As measured, KNO2 (Cm) has a density of 1.915 g/cm³ (monoclinic). Within r2SCAN, potassium nitrite (Cm) is found to have a calculated density of 1.95 g/cm^3, a ΔE vs. competing phases of 16 meV/atom and a crystal binding energy relative to isolated atoms of 3.81 eV/atom.
Sr2GaOsO6 (R-3m) was studied in r²SCAN+rVV10, where its calculated density equals 7.39 g/cm^3, its ΔE vs. competing phases equals 17 meV/atom and its crystal binding energy relative to isolated atoms equals 5.61 eV/atom.
Measurements on Pd3Pb2S2 (laflammeite, monoclinic) find a density of 9.41 g/cm³ (natural mineral, calculated from X-ray cell). Within r2SCAN, Pd3Pb2S2 (Imma) is found to have a calculated density of 8.96 g/cm^3, a ΔE vs. competing phases of 32 meV/atom, a crystal binding energy relative to isolated atoms of 3.87 eV/atom and an electronic density of states at the Fermi level N(E_F) of 0.19 per eV per atom.
Within r²SCAN+rVV10, Mg3Cd3Mn2Te8 (Pmn21) is found to have a magnetic moment per atom of 0.0 Bohr magnetons per atom.